Within DFT-r2SCAN, IrGe (P21/c) is found to have an average distance from the Ge site to its 8 nearest neighbors of 2.625 Å.